Computed values

DFT-r2SCAN run on SrPtCd (space group Pnma, orthorhombic) finished: ωp = 3.98 eV, RMS Fermi velocity = 6.55 ×10⁵ m/s, resistivity–mean free path product (ρλ) = 21.3 ×10⁻¹⁶ Ω m², plasma frequency along the direction where it is lowest = 3.77 eV, largest principal plasma frequency = 4.29 eV, electrical resistivity times electron mean free path (ρ·λ) for transport along the best axis = 18.8 ×10⁻¹⁶ Ω m²
DFT-HSE06 run on Ba2ZrTiS6 (space group R-3m, rhombohedral) finished: computed band-gap energy = 0.7 eV
DFT-r2SCAN run on Ti3WIr2 (space group P4/mmm, tetragonal), (101) surface, 8.8 Å film finished: mean density of states in a window of roughly ±0.2 eV centred on EF = 0.882 states/eV per atom
r2SCAN+rVV10 shifted to the HSE06 gap run on Ba2Te3 (space group P-1, triclinic) finished: RI (long-wavelength limit) = 2.87, high-frequency dielectric constant = 8.24, birefringence Δn at long wavelengths = 1.342, double refraction for 589 nm light = 4.498, direct absorption edge (α = 1 μm⁻¹) = 1.76 eV